DFT-r2SCAN predicts that LaPd2PtSi in P4mm has a La-site field-gradient asymmetry parameter of 0.00 and a principal EFG component V_zz at the Pd site of 2.66 ×10²¹ V/m². DFT-r2SCAN gives Ba2TaOS3 in Immm a V/N of 23.0 A^3/atom. DFT-r2SCAN gives YSbS3 (101) in Pnma a surface energy σ of 0.38 J m-2. DFT-r2SCAN gives TiRuPtGa in I-4m2 (remark: metallic, and in good metals electrons carry most of the heat) a K/G of 2.29, a longitudinal acoustic velocity of 5.45 km s⁻¹, a shear wave velocity of 2.87 km s⁻¹, an average acoustic velocity of 3.21 km s⁻¹, a θ_D of 392 K and a minimum lattice thermal conductivity of 1.1 W/(m K). DFT-r2SCAN gives Ru2BeGe in Fm-3m a V/N of 12.2 A^3/atom. r2SCAN+rVV10 predicts that Tl2SnAs2Se6 in P-3 has a number of electrons in occupied 4s states per As atom of 1.7, an occupied As 4s band centre relative to the VBM of -10.74 eV, a number of electrons in occupied 4p states per As atom of 2.9, a number of electrons in occupied 4p states per Se atom of 4.4 and an occupied Se 4p band centre relative to the VBM of -2.33 eV. DFT-r2SCAN gives Ti2Cr3Mn in R-3m a mean atoms-in-molecules (AIM) charge on Ti of 1.29 e, a mean atoms-in-molecules (AIM) charge on Cr of -0.54 e and a mean atoms-in-molecules (AIM) charge on Mn of -0.96 e. vdW-DF2 predicts that HfNb2WC4 in Cm has a calculated band gap E_g of 0.00 eV. DFT-PBEsol gives AgInI4 in I-4 a θ_D from elastic constants of 92.72 K. r2SCAN+rVV10 gives RbK3Ag2Bi2 in Pm a number of electrons in occupied 6s states per Bi atom of 1.8, an occupied Bi 6s band centre relative to the VBM of -9.73 eV, a number of electrons in occupied 6p states per Bi atom of 4.5 and an occupied Bi 6p band centre relative to the VBM of -0.84 eV. DFT-r2SCAN gives beta-Ga2O3 in C2/m an optical permittivity ε_opt of 3.77, an ionic dielectric constant of 7.17, a refractive index (RI) of 1.94, a birefringence of 0.032, a reflectance in the transparent region below the gap of 0.103 and an electronic polarizability of 6.02 Å³ per formula unit. In the lab, Ga2O3 (C2/m) shows an electronic permittivity of 3.6 (β) and a refractive index of 1.93. r2SCAN+D4 predicts that GeAs2 in Pbam has a ΔH_f of -0.06 eV per atom.